Calculated properties

compound, space group, system, method, Sommerfeld parameter γ [mJ/(mol K²)]
ZrCo2Sb2, P-3m1, at 3 GPa, PBEsol+DMFT, 11.705
MnIr3, Pm-3m, -, PBEsol+DMFT, 24.480
AgNiIn3, P3m1, -, PBEsol+DMFT, 3.620
IrPd, Fddd, -, PBEsol+DMFT, 5.116